DFT results

1. Ti2PtCu (P4/mmm): r²SCAN volume 14.8 Å3/atom
2. Mg3BeN2O (P4/mmm): HISS volume 10.1 Å3/atom
3. HfFe3Si2 (C2/m): r²SCAN volume 13.5 Å3/atom
4. In4GaP3As2 (R3m), uniaxially strained by +3% along [11-20]: GFN1-xTB (tight binding) volume 26.2 Å3/atom
5. In4Al3P5As2 (R3m): GGA-PBEsol volume 23.9 Å3/atom
6. ScBiO4 (Cmmm): GGA-PBEsol volume 12.9 Å3/atom
7. BaCa2MoN4 (Pbca): r²SCAN volume 17.3 Å3/atom
8. Cs2TmNpSe4 (P2/m): r²SCAN+rVV10 volume 32.5 Å3/atom
9. Zn2SnO4 (C2/m): MACE-MPA-0 (machine-learned potential) volume 13.1 Å3/atom
10. ZrNi4Ge2 (P42/mnm): r²SCAN volume 13.2 Å3/atom
11. Sm3Au3Sb4 (I-43d): r²SCAN+rVV10 volume 24.6 Å3/atom
12. Mg2Ni5ZnB2 (P4/mbm): r²SCAN volume 10.8 Å3/atom
13. CrFeCoPb (F-43m): PET-OMat-S (machine-learned potential) volume 14.3 Å3/atom
14. BaN6 (Fddd): LDA volume 15.8 Å3/atom
15. NaY(CO3)2 (C2/c): r²SCAN volume 12.2 Å3/atom
16. Cr3Hf2Ta3C8 (P2/m), uniaxially strained by +3% along [001]: GGA-PBEsol volume 10.5 Å3/atom